1. In4AsSb3 (I-42m): SOGGA E_form 0.0 eV per atom
2. C8H12MgN2O8 (P2_1/c, #14): r2SCAN+rVV10 second-order elastic constant C46 4.1 GPa
3. Si: DFT-r2SCAN energy separation ΔE to the next valence band 0.00 eV
4. La3ZnAlS7 (P63), holes: r2SCAN + spin-orbit coupling maximum power factor per unit relaxation time (PF/τ) at room temperature 7.1 ×10¹⁰ W/(m K² s), maximum power factor per unit relaxation time (PF/τ) at 600 K 17 ×10¹⁰ W/(m K² s), maximum power factor per unit relaxation time (PF/τ) at 900 K 22 ×10¹⁰ W/(m K² s)
5. Ga2RhHf6 (P-62m, #189): DFT-r2SCAN Drude plasma frequency 3.78 eV, root-mean-square Fermi velocity 3.36 ×10⁵ m/s, λ × ρ0 13.0 ×10⁻¹⁶ Ω m², lowest plasma frequency ωp 2.31 eV, ωp,max 5.67 eV, resistivity–mean free path product along the best axis 6.85 ×10⁻¹⁶ Ω m²
6. junction between GaSb and InAs0.9375Sb0.0625 grown on InAs(001): HSE06 + spin-orbit coupling conduction band offset Ec(InAs0.9375Sb0.0625) − Ec(GaSb) -0.900 eV, valence band offset Ev(GaSb) − Ev(InAs0.9375Sb0.0625) 0.501 eV, calculated band gap of GaSb 0.610 eV, calculated band gap of InAs0.9375Sb0.0625 0.212 eV
7. substitutional N on the C site at the Ti3SiC2(0001)/4H-SiC(0001) interface, 0.76×10¹⁴ cm⁻²: DFT-r2SCAN (remark: an idealized interface; this method failed its lab check on Si and Ge) dopant-induced shift of the electron Schottky barrier -0.05 eV
8. non-crystalline As-Ge-Te-Se (28 at.% Ge, 24 at.% Te and 7 at.% Se, balance As): r2SCAN+rVV10 (remark: a learned potential made the glass; this method failed its lab check; its conductivities tend to be low) Allen-Feldman thermal conductivity at room temperature 0.166 W/(m·K), α(300 K) 0.118 mm²/s
9. Al2Ga3InN6 (C222, #21), biaxial ε∥ = -3%, (001) plane: DFT (LDA) V/N 11 Å^3/atom
10. RuBi3O7 (C222_1, #20), (001) surface plane, terminated by 2 O over BiRu, from the bulk band edges: DFT-r2SCAN surface ionization energy 5.3 eV
11. La6Sc4Al5BO24 (I-4c2): r2SCAN+U ΔSCF, scaled to measurement predicted lowest Ce³⁺ 4f → 5d excitation energy 1.98 eV
12. CH7CuN9 (C2/c): DFT-HSE06 calculated band gap Eg 3.2 eV
13. Sn6Ni4La (Fmm2, #42): DFT-r2SCAN calculated band gap including spin-orbit coupling 0.00 eV
14. CoSbS3 (Pnma, #62), substitutional nickel impurity at the antimony site (Ni_{Sb}), in the growth limit that most favours this defect: r2SCAN with HSE06 band edges formation energy E_f of the defect with charge +1 for a Fermi level at the top of the valence band 1.98 eV, formation energy E_f of the defect with charge 0 for a Fermi level at the top of the valence band 1.24 eV, formation energy E_f of the defect with charge -1 for a Fermi level at the top of the valence band 1.45 eV, formation energy E_f of the defect with charge -2 for a Fermi level at the top of the valence band 2.40 eV, formation energy E_f of the defect with charge -3 for a Fermi level at the top of the valence band 3.54 eV
15. L-Mg2NF (001)/rhombohedral Ba3As2O8 (0001) interface: r2SCAN+rVV10 with HSE06 band edges valence band offset Ev(Mg2NF) − Ev(Ba3As2O8) 2.58 eV, conduction band offset Ec(Mg2NF) − Ec(Ba3As2O8) -0.02 eV
16. Ga2Tl3LiI6 (C2/m, #12): r2SCAN+rVV10 NN Li–I separation 3.03 Å, NN Ga–I separation 3.24 Å, NN Tl–I separation 3.42 Å
17. NiPt2 (P-3m1, #164): SOGGA11 density of electronic states g(E) within roughly 0.2 eV on either side of the Fermi level 1.651 states/eV per atom, average vF 3.228 10⁵ m/s, electron spin polarization in an energy window around EF -49.61 %, maximum local spin moment 0.889 Bohr magnetons
18. non-crystalline (Hf0.63Zr0.37)O2: DFT-r2SCAN (remark: a learned potential made the glass) zero-frequency dielectric constant 20.374
19. Au2PtBa2 (C2/m, #12): DFT-r2SCAN real dielectric function ε1(633 nm) 3.5, ε2 at 633 nm 11
20. Cu3Se2F2 (P2_1/c, #14): DFT-HSE06 calculated direct band gap 0.81 eV
21. FeH3C4PO4 (Cc, #9): r2SCAN+rVV10 shifted to the HSE06 gap zero-frequency electronic refractive index 1.84, electronic contribution to the dielectric constant 3.39, 589 nm refractive index 1.89, birefringence in the long-wavelength limit 0.032, birefringence at 589 nm 0.040, Abbe number 25
22. La6TeSe3S2 (C2/m, #12): r2SCAN+rVV10 bare Drude plasma energy 3.82 eV, minimum unscreened plasma energy over polarizations 3.38 eV, lowest plasmon energy 11.31 eV, Q_LSP (−ε′/ε″) at 633 nm 0.61, absorptance averaged over the solar spectrum in the opaque limit 44 %, luminous transmittance of a 10 nm thick film 73 %
23. P63/mmc Ti2InN(0001) on P63/mmc Hf(0001): r2SCAN+rVV10 work of separation per unit area 4.41 J/m2, minimum interfacial distance 3.11 Å, Φ(Ti2InN) − Φ(Hf) 0.318 eV
24. Li4IrO5 (I4/m), (001) surface: DFT-r2SCAN surface energy per unit area 0.7 J/m2
25. non-crystalline AlSiON (27.8 at.% Al, 15 at.% Si, 28.6 at.% O and 28.6 at.% N): r2SCAN+rVV10 (remark: a learned potential made the glass; this method failed its lab check; its conductivities tend to be low) Allen–Feldman thermal conductivity κAF at T = 600 K 1.72 W/(m·K)
26. C12H17NO3S (P-1, #2): r2SCAN + spin-orbit coupling spin-orbit-induced spin splitting in the valence band 0.00 meV, k-linear spin-splitting coefficient of the valence band 0.00 eV Å, spin-splitting energy ΔE (CB) 0.00 meV, conduction band spin splitting parameter αc 0.00 eV Å
27. Cd2OTe (I-42d, #122), temperature: 300: Boltzmann equation in the hybrid HSE06+D3 average lattice thermal conductivity at room temperature from the Boltzmann transport equation (HSE06) 2.15 W/(m·K), smallest eigenvalue of κ_lat (HSE06, phonon BTE, T = 300 K) 2.03 W/(m·K), κL anisotropy (max/min) at room temperature from the HSE06 phonon BTE 1.09, mean relative phonon linewidth at room temperature (BTE, HSE06) 2.22 %, relative coherence contribution to the lattice thermal conductivity at room temperature (BTE, HSE06) 5.27 %
28. IrAsTe (Pca2_1, #29): BEEF-vdW V/N 21 Å^3/atom
29. C16H16I2O14Zn2 (C2), holes: HSE06 + spin-orbit coupling (remark: The holes are so heavy that they may hop rather than move in bands, which the calculation assumes) thermopower at 900 K for a doping level of 1e+18 cm⁻³ 718 uV/K, thermopower at 900 K for a doping level of 1e+19 cm⁻³ 520 uV/K, thermopower at 900 K for a doping level of 1e+20 cm⁻³ 320 uV/K, thermopower at 900 K for a doping level of 1e+21 cm⁻³ 111 uV/K
30. ordered Mg0.5Zn0.5S0.75Se0.25 (Pm, #6), uniaxially strained by -1.6% along [010]: DFT-PBEsol V/N 22 Å^3/atom
31. AuSe3 (P2/c): optB86b-vdW E_form 0.0 eV per atom
32. CuLaTe2 (P-42_1m, #113): r2SCAN+rVV10 calculated direct band gap 1.22 eV